Cu5FeS4 (copper iron sulfide) in #6; DFT (r2SCAN); net magnetic moment: 0.00 μB/formula unit
Ni3Co3Te2O16 in #8; r2SCAN+U; net magnetic moment: 1.00 μB/formula unit